GGA-PBEsol run on CuIr (P-6m2) (remark: doubtful) finished: mean magnitude of the group velocity on the Fermi surface = 3.004 10⁵ m/s
rSCAN run on hcp zinc metal (P63/mmc) (remark: doubtful) finished: mean magnitude of the group velocity on the Fermi surface = 14.30 10⁵ m/s
optB88-vdW run on NbW (Pm-3m) (remark: doubtful) finished: mean magnitude of the group velocity on the Fermi surface = 8.601 10⁵ m/s
PW91 run on α-zirconium, +2.4% strain along [11-20], no Poisson relaxation (remark: doubtful) finished: mean magnitude of the group velocity on the Fermi surface = 2.855 10⁵ m/s
PW91 run on hcp Hf (P63/mmc) (remark: doubtful) finished: mean magnitude of the group velocity on the Fermi surface = 3.565 10⁵ m/s
GGA-PBEsol run on Co2P (Fm-3m), on the lattice of Ir2P finished: mean magnitude of the group velocity on the Fermi surface = 3.465 10⁵ m/s, largest local spin magnetic moment μ_spin = 0.000 μ_B
r2SCAN meta-GGA run on hcp La (P63/mmc) (remark: doubtful) finished: mean magnitude of the group velocity on the Fermi surface = 3.134 10⁵ m/s
PW91 run on titanium(II) selenide (TiSe) (P-6m2) finished: mean magnitude of the group velocity on the Fermi surface = 2.187 10⁵ m/s
optB88-vdW run on vanadium hemicarbide (V2C) (P-3m1) (remark: doubtful) finished: mean magnitude of the group velocity on the Fermi surface = 1.993 10⁵ m/s
AM05 run on metallic silver (Ag), external pressure of 4.5 GPa finished: mean magnitude of the group velocity on the Fermi surface = 14.31 10⁵ m/s, orientationally averaged unscreened plasma frequency = 9.363 eV, orientationally averaged ρλ figure of merit = 8.166 10⁻¹⁶ Ω m²; vs expt.: Ag (Fm-3m) at ambient pressure: plasma energy = 9.2 eV (optical constants)
GGA-PBE run on AgTi (P4/nmm), in the unit cell of TiCd (remark: doubtful) finished: mean magnitude of the group velocity on the Fermi surface = 2.423 10⁵ m/s
GGA-PBEsol run on In3Lu (Pm-3m) finished: mean magnitude of the group velocity on the Fermi surface = 7.357 10⁵ m/s, VRH shear modulus G = 28.80 GPa, Hill-averaged Young's modulus = 75.23 GPa, c11 = 101.6 GPa, c12 = 46.14 GPa, c44 = 29.56 GPa
GGA-PBEsol run on L12 ScGa3 (Pm-3m) (remark: doubtful) finished: mean magnitude of the group velocity on the Fermi surface = 6.877 10⁵ m/s
GGA-PBE run on B2 CuPd, external pressure of 10 GPa finished: mean magnitude of the group velocity on the Fermi surface = 3.848 10⁵ m/s, orientationally averaged unscreened plasma frequency = 5.950 eV, orientationally averaged ρλ figure of merit = 8.864 10⁻¹⁶ Ω m²
r2SCAN meta-GGA run on D022 vanadium trialuminide (I4/mmm), +2% equibiaxial strain in (001) finished: mean magnitude of the group velocity on the Fermi surface = 2.201 10⁵ m/s, strain energy = 11.20 meV per atom, mean in-plane stress (negative in compression) = 5.941 GPa
GGA-PBE run on CoFe (Pm-3m), external pressure of 6 GPa (remark: doubtful) finished: mean magnitude of the group velocity on the Fermi surface = 3.462 10⁵ m/s
GGA-PBE run on Mo3W (P4/mmm) finished: mean magnitude of the group velocity on the Fermi surface = 4.717 10⁵ m/s
GGA-PBE run on TiZrN2 (P-6m2) (remark: doubtful) finished: mean magnitude of the group velocity on the Fermi surface = 4.135 10⁵ m/s
rev-vdW-DF2 run on AgCu2In (P-6m2) (remark: doubtful) finished: mean magnitude of the group velocity on the Fermi surface = 9.768 10⁵ m/s
WC run on L12 In3Sc (remark: doubtful) finished: mean magnitude of the group velocity on the Fermi surface = 5.959 10⁵ m/s
r2SCAN meta-GGA run on auricupride (AuCu3) (remark: doubtful) finished: mean magnitude of the group velocity on the Fermi surface = 8.820 10⁵ m/s
GGA-PBE run on zirconium monotelluride (ZrTe) (P-6m2) finished: mean magnitude of the group velocity on the Fermi surface = 2.748 10⁵ m/s
r2SCAN meta-GGA run on hcp Cd (P63/mmc), +0.75% biaxial strain in the (10-10) plane finished: mean magnitude of the group velocity on the Fermi surface = 13.66 10⁵ m/s, orientationally averaged unscreened plasma frequency = 7.824 eV, orientationally averaged ρλ figure of merit = 12.71 10⁻¹⁶ Ω m², mean in-plane stress (negative in compression) = 0.735 GPa
GGA-PBEsol run on breithauptite (nickel monoantimonide), external pressure of 10 GPa (remark: doubtful) finished: mean magnitude of the group velocity on the Fermi surface = 6.677 10⁵ m/s
r2SCAN meta-GGA run on ZnPt (Pm-3m) (remark: doubtful) finished: mean magnitude of the group velocity on the Fermi surface = 6.691 10⁵ m/s
GGA-PBE run on AgCo (P-6m2) finished: mean magnitude of the group velocity on the Fermi surface = 3.470 10⁵ m/s, degree of spin polarisation around EF = -69.47 %, largest local spin magnetic moment μ_spin = 1.787 μ_B
GGA-PBEsol run on AlCu (Pmma) (remark: doubtful) finished: mean magnitude of the group velocity on the Fermi surface = 7.553 10⁵ m/s
WC run on Si3V (I4/mmm) (remark: doubtful) finished: mean magnitude of the group velocity on the Fermi surface = 3.244 10⁵ m/s
GGA-PBE run on CsCl-type MgPd (Pm-3m) (remark: doubtful) finished: mean magnitude of the group velocity on the Fermi surface = 6.213 10⁵ m/s
GGA-PBE run on Ti2AgAl (P3m1) finished: mean magnitude of the group velocity on the Fermi surface = 2.574 10⁵ m/s
SCAN run on NiW3 (Pm-3m) (remark: doubtful) finished: mean magnitude of the group velocity on the Fermi surface = 5.213 10⁵ m/s
r2SCAN meta-GGA run on body-centered cubic gold finished: mean magnitude of the group velocity on the Fermi surface = 14.88 10⁵ m/s, c11 = 145.2 GPa, c12 = 155.7 GPa, c44 = 59.12 GPa